DFT results

- GdO6Ra2Ta in Fm-3m: DFT (r2SCAN) net magnetization 0.51 T
- Au4Ca2Ga3Zn in P-4m2: DFT (r2SCAN) average Bader volume of Ca 14.5 Å^3, average Bader volume of Au 26.9 Å^3, average Bader volume of Zn 15.5 Å^3, average Bader volume of Ga 16.7 Å^3
- AgBZr in Cmcm: DFT (r2SCAN) imaginary part of the dielectric constant due to interband transitions at 0.5 eV 25, imaginary part of the dielectric constant due to interband transitions at 0.75 eV 21, imaginary part of the dielectric constant due to interband transitions at 1 eV 23, imaginary part of the dielectric constant due to interband transitions at 1.25 eV 27, imaginary part of the dielectric constant due to interband transitions at 1.5 eV 24, imaginary part of the dielectric constant due to interband transitions at 2 eV 16
- O5Ru2 in C2/m, T = 600 K: DFT (r2SCAN) median MFP of heat-carrying phonons 41 nm, median v_g (heat carriers) 3.1 km/s, median lifetime of the phonons responsible for heat conduction 10 ps